Computed values

Ta<sub>2</sub>Te<sub>3</sub> (P6<sub>3</sub>/mmc) by r²SCAN+rVV10 -> ΔE<sub>f</sub> -0.3 eV/atom
Ti2Pd2Au (Cmcm) by r²SCAN, quasi-harmonic to first order -> mean linear thermal expansion coefficient at room temperature from r2SCAN 11.7 10⁻⁶/K, mean α<sub>L</sub> (r²SCAN, 300–1000 K) 12.1 10⁻⁶/K, thermodynamic Gruneisen parameter γ<sub>th</sub> at room temperature from the r2SCAN meta-GGA 2.28, α<sub>V</sub> B<sub>T</sub> (300 K, r²SCAN) 5.75 MPa/K